We ran r2SCAN on rhombohedral In11S16 in R-3m and found that its atomic volume is 23.9 Å^3/atom.

When tetragonal Sc2Si2Zr in P4/mbm is calculated with r2SCAN, the imaginary part of the interband dielectric function at 0.5 eV is 63, the imaginary part of the interband dielectric function at 0.75 eV is 57, the imaginary part of the interband dielectric function at 1 eV is 31, the imaginary part of the interband dielectric function at 1.25 eV is 15, the imaginary part of the interband dielectric function at 1.5 eV is 14 and the imaginary part of the interband dielectric function at 2 eV is 13.

When rhombohedral NiSiF6·6H2O in R-3 is calculated with r2SCAN+U+rVV10, the valence band effective density of states N_v at 300 K is 1.1e+21 cm⁻³, the energy offset ΔE to the next same-spin valence band is 0.00 eV and the energy separation between the spin-up and spin-down valence-band maxima is 0.28 eV.

When monoclinic MoZn in P21/m is calculated with r2SCAN, the average partial charge on molybdenum by Bader partitioning is 0.14 e and the average partial charge on zinc by Bader partitioning is -0.14 e.

When monoclinic Ba(C2H2O4)(C2O4)·2H2O in C2/c is calculated with r2SCAN+rVV10, the energy above the hull (EAH) is 49 meV/atom, the energy of cohesion is 5.00 eV per atom and the crystallographic density D_x is 2.79 g/cm3.

We ran r2SCAN on rhombohedral BiO6ScZn2 in R3 and found that its average LO phonon energy is 62 meV.

We ran r2SCAN on orthorhombic Al10Rh2Sr in Cmcm and found that its real dielectric function ε_1(633 nm) is 1.6 and its imaginary part of the dielectric constant at a wavelength of 633 nm is 37.

When LaPd4Sb2 in P42/mnm is calculated with r2SCAN, the nearest-neighbour Pd–Sb distance is 2.69 Å and the nearest-neighbour La–Sb distance is 3.20 Å.

When hexagonal B2Ir3Pu in P6/mmm is calculated with PBEsol, the net magnetization is 0.86 μB per atom.

We ran r2SCAN on Ag2GeF6 in P21/c and found that its root-mean-square displacement of fluorine atoms along a at 298 K is 0.203 Å, its root-mean-square displacement of fluorine atoms along b at 298 K is 0.215 Å and its rms displacement of F along c at 298 K is 0.211 Å.

When the (10-11) facet of hexagonal BO3PSr3 in P63/mmc (top layer half a plane of P, then Sr) is calculated with r2SCAN, the vertical relaxation of surface phosphorus (negative towards the centre of the slab) is -0.34 Å.

When a W interstitial in orthorhombic Bi2O9W2 in Pbcn is calculated with HSE06 (remark: further charges may be stable), the (+6/+5) level relative to the valence band maximum is 1.84 eV, the (+6/+5) level's depth below the conduction band minimum is 1.73 eV, the (+5/+4) level relative to the valence band maximum is 1.98 eV, the (+5/+4) level's depth below the conduction band minimum is 1.59 eV, the (+4/+2) level relative to the valence band maximum is 2.59 eV and the (+4/+2) level's depth below the conduction band minimum is 0.98 eV.

When a 2D sheet of monoclinic BiSbSe2Te in P21/m (2L) is calculated with HSE06+D3, the cleavage energy E_cl is 0.24 J/m^2.

When P63/mmc TlInS2(0001) on F-43m GaAs(111)B is calculated with r2SCAN+rVV10 with HSE06 band edges, the valence band offset E_v(TlInS2) − E_v(GaAs) is -0.598 eV and the conduction band offset E_c(TlInS2) − E_c(GaAs) is -1.12 eV.

We ran r2SCAN on orthorhombic O3SeSr in Pnma and found that its elastic stiffness constant C11 is 93.4 GPa, its elastic stiffness constant C12 is 20.4 GPa, its elastic stiffness constant C13 is 29.8 GPa, its elastic stiffness constant C22 is 112 GPa, its elastic stiffness constant C23 is 43.8 GPa and its elastic stiffness constant C33 is 119 GPa.

When tetragonal ordered LaPd2In0.5Al1.5 in P-4m2 is calculated with r2SCAN, the D(E_F) is 0.67 per eV per atom.

We ran r2SCAN on TaNbSb4 in Cm and found that its EFG tensor eigenvalue V_zz for Ta is -17.4 ×10²¹ V/m², its quadrupole asymmetry parameter for tantalum is 0.28, its unsigned quadrupole coupling constant (QCC) of Ta is 1335 MHz, its maximum tantalum nuclear quadrupole resonance (NQR) frequency is 284 MHz, its EFG tensor eigenvalue V_zz for Nb is -6.51 ×10²¹ V/m² and its quadrupole asymmetry parameter for niobium is 0.31.

We ran PET-MAD-S 1.6 (machine-learned potential) on As on the Sn site (site 6 of 7) in orthorhombic Ge2Si5Sn7 in Imm2 (1 out of 14) and found that its substitution energy is 0.08 eV.

When amorphous Si85B15 oxide is calculated with r2SCAN with HSE06's shift (remark: a learned potential made the glass), the theoretical Tauc optical gap is 8.479 eV and the refractive index (633 nm) is 1.447.

When rhombohedral NbSeTe in R3m is calculated with r2SCAN+rVV10, the crystallographic density D_x is 6.65 g/cm3, the decomposition energy (negative if stable) is 15 meV/atom, the energy of cohesion is 4.73 eV per atom and the total density of states (TDOS) at E_F is 0.40 per eV per atom.

We ran r2SCAN+rVV10 on monoclinic STe5Y6 in C2/m and found that its electronic density of states N(E_F) with SO coupling is 0.17 per eV per atom.

We ran r2SCAN+rVV10 on hexagonal BaLaSe2 in P63/mmc and found that its imaginary part of the interband dielectric function at 0.5 eV is 18, its imaginary part of the interband dielectric function at 0.75 eV is 5.9, its imaginary part of the interband dielectric function at 1 eV is 3.1, its imaginary part of the interband dielectric function at 1.25 eV is 3.1, its imaginary part of the interband dielectric function at 1.5 eV is 1.9 and its imaginary part of the interband dielectric function at 2 eV is 1.9.

We ran r2SCAN on tetragonal Pt2Zr in I4/mmm and found that its volume-normalized absorption cross section of a small nanosphere in water (400–700 nm) is 9.4 μm²/μm³ and its volume-normalized absorption cross section of a small nanosphere in water (700–1350 nm) is 5.2 μm²/μm³.

We ran r2SCAN+rVV10 on cubic ClO5Rb6Sb in F-43m and found that its electron effective mass m* is 0.47 m₀.

We ran HSE06+D3 on tetragonal CHN in I4mm and found that its theoretical bandgap energy is 8.32 eV.

When tetragonal ordered Ba0.5Sr0.5Sn0.5Ge0.5N2 in I-4 is calculated with HSE06, the theoretical bandgap energy is 2.99 eV.

When hexagonal LaO3Ti in P63/mmc is calculated with PBEsol+DMFT, the maximum dynamically screened moment of a d shell in the paramagnetic state is 0.514 μB, the maximum equal-time d-shell moment is 1.347 μB and the ratio of the quasiparticle effective mass to the band mass is 1.819.

When hexagonal Ir2PdSn3Y3 in P-62m is calculated with r2SCAN, the shear modulus of elasticity is 50.8 GPa, the elastic modulus (E) is 133 GPa, the Poisson ratio is 0.31, the crystallographic density D_x is 9.69 g/cm3, the bulk modulus B is 117 GPa and the A^U is 1.4.

We ran r2SCAN+U+rVV10 on Rb4MnBr6 in R-3c and found that its shear modulus of elasticity is 10.0 GPa, its elastic modulus (E) is 25.0 GPa, its Poisson ratio is 0.26, its crystallographic density D_x is 3.78 g/cm3, its bulk modulus B is 17.1 GPa and its A^U is 0.13.

When orthorhombic Ca3Cu2Si3 in Cmcm is calculated with r2SCAN, the elastic stiffness constant C11 is 105 GPa, the elastic stiffness constant C12 is 51.0 GPa, the elastic stiffness constant C13 is 51.2 GPa, the elastic stiffness constant C22 is 97.3 GPa, the elastic stiffness constant C23 is 19.2 GPa and the elastic stiffness constant C33 is 104 GPa.

We ran r2SCAN on KAg2GeF8 in P-1 and found that its average Bader volume of K is 18.6 Å³, its average Bader volume of Ag is 18.8 Å³, its average Bader volume of Ge is 5.5 Å³ and its average Bader volume of F is 13.9 Å³.

When tetragonal AgMg2Y3 in P4/mmm is calculated with PBEsol, the DOS within ~0.2 eV of E_F is 1.044 states/eV per atom, the Hill-averaged shear modulus G_H is 24.55 GPa, the Young's modulus (Voigt–Reuss–Hill average) is 63.47 GPa, the elastic tensor component C11 is 73.00 GPa, the elastic tensor component C12 is 45.74 GPa and the elastic tensor component C13 is 41.00 GPa.